DFT results

1. BeCl2 (P3121): PBEsol volume of the unit cell 184.4 Å³, number of formula units Z 3
2. LuY2Mg3Cu3 (Amm2): r²SCAN conventional cell volume (18 atoms) 376.0 Å³
3. AuGaSeTe (P4mm): PBEsol cell volume (Z = 1) 99.57 Å³
4. Ti4TaCrC4 (P3m1): PBEsol cell volume V 116.9 Å³, number of formula units Z 1
5. Al7Cu16Sc6 (Fm-3m): r²SCAN conventional cell volume 1685 Å³, number of formula units Z 4
6. MgPdZn (Cmcm): r²SCAN volume of the unit cell (12 atoms) 182.6 Å³, volume per atom 15.22 Å³
7. BiCa6Si2 (Immm): r²SCAN volume of the conventional unit cell 1077 Å³, number of atoms in the cell 36
8. Al5As5Ga2Sb2 (R3m): r²SCAN+SOC unit-cell volume (hexagonal axes) 1029 Å³, number of atoms in the cell 42
9. LiGaC (F-43m): PET-OMAD-S (machine-learned potential) unit cell volume (Z = 4) 120.4 Å³, volume per atom 10.04 Å³
10. Hf3TaRh2 (P4/mmm): vdW-DF2 cell volume (6 atoms) 116.3 Å³, volume per atom 19.39 Å³
11. NaCl-type AlSb: LDA unit-cell volume 182.5 Å³, number of formula units Z 4
12. α-OPb: PBEsol+D3 unit cell volume 75.81 Å³, number of atoms in the cell 4